Computed values

Calculations on NaLiRu2S6 [C2] with DFT-PBEsol yield a unit cell volume of 360.3 Å³, a number of formula units Z of 2 and a volume per atom of 18.02 Å³. With r²SCAN+U, we obtain for NaMnCrO4 [Pnma, #62] a unit cell volume of 272.2 Å³ and a number of formula units Z of 4. Calculations on RhPSe [P213] with DFT-r2SCAN yield a unit cell volume of 197.9 Å³ and a number of atoms in the cell of 12. Calculations on CaLa2Ag2 [P4/mbm, #127] with DFT-r2SCAN yield a conventional cell volume of 303.2 Å³ and a number of atoms in the cell of 10. Calculations on TaMo2 [Cmcm, #63] with DFT-PBEsol yield a unit-cell volume (12 atoms) of 192.1 Å³. Calculations on AlIn3NPAs2 [Amm2, #38] with DFT-PBEsol yield a unit cell volume (16 atoms) of 355.3 Å³ and a volume per atom of 22.21 Å³. With PET-OMat-S (machine-learned potential), we obtain for Co4PdNi [P3m1, #156] a unit-cell volume (6 atoms) of 70.32 Å³ and a volume per atom of 11.72 Å³. Calculations on Ir4Ga3Ge [P4/mmm] with vdW-DF-C09 yield a unit-cell volume of 113.9 Å³ and a number of atoms in the cell of 8.